LiH2AsO4 (Pna21) was studied in r²SCAN, where its density of states effective mass for electrons equals 0.59 m0, its effective density of states in the conduction band at 300 K equals 1.1e+19 per cm³, its energy offset of the second conduction band from the first equals 1.51 eV, its effective mass (holes) equals 17 m0, its hole density-of-states effective mass equals 15 m0 and its effective density of states in the valence band at 300 K equals 1.5e+21 per cm³. Li6NiCo(CO3)2(PO4)2 (#6) was studied in r2SCAN+U, where its site-averaged Ni spin moment (incl. induced contributions) equals 2 Bohr magnetons and its site-averaged Co spin moment (incl. induced contributions) equals 3 Bohr magnetons. Cs2K4Fe2O5 (#12) was studied in r2SCAN+U, where its occupation n_5p per Cs atom equals 5.9, its occupied Cs 5p band center relative to the valence band maximum equals -9.00 eV, its occupation n_3p per K atom equals 5.9, its occupied K 3p band center relative to the valence band maximum equals -13.39 eV, its occupation n_3d per Fe atom equals 6.1 and its occupied Fe 3d band center relative to the valence band maximum equals -3.07 eV. cubic potassium bromide (100)/cubic germanium (100) was studied in r2SCAN+rVV10, where its work of separation W_sep equals 0.281 J m-2, its shortest interatomic distance across the interface equals 2.71 angstrom and its interfacial dipole equals -1.21 eV. Within r²SCAN, Al5Si (#65) is found to have a ρ of 2.91 g/cc, an energy relative to the most stable decomposition products of 96 meV/atom, an atomization energy per atom of 3.68 eV per atom and a density of states at the Fermi level of 0.36 per eV per atom. Within r2SCAN shifted to the HSE06 gap, BaAl2TeO6 (#15) is found to have a static index of refraction (electronic only) of 1.81, a high-frequency dielectric constant of 3.26, a refractive index n (λ = 589 nm) of 1.84, a Δn(λ → ∞) of 0.097, an optical birefringence at 589 nm of 0.105 and a Vd of 36. The (110) face of Li3SbO4 (lithium orthoantimonate) (#13) (7.6 Å film) was studied in EV93, where its theoretical Eg equals 1.87 eV. Within r²SCAN, Cs2Hf(BO3)2 (#166) is found to have a high-frequency dielectric constant of 3.04, a wavenumber of the lowest optical phonon at the Γ point of 69 cm^-1 and a highest Γ-point phonon frequency including LO–TO splitting of 1341 cm^-1. Within r²SCAN, the (0001) surface of YNiIn (P-62m) (ending in Ni2In3 over Y3Ni and, on the other side, ending in Y3Ni over Ni2In3) is found to have an avg. surface energy γs of 1.41 J m-2 and an average isotropic surface stress (positive = tensile) of 1.1 N/m. Li2CdO2 (P-3m1) was studied in derived from AFQMC on cohesion (with the RPA's size correction), where its correlation energy contribution to cohesion equals 1.53 eV per atom. Within AM05, TaVPd (#11) (2 + 2 superlattice) (remark: doubtful: it includes the strain energy of another functional's geometry) is found to have an enthalpy of formation of -0.19 eV per atom. Within HSE06, Pt6In2N (#225) is found to have an atomic volume of 15.5 Å³/atom.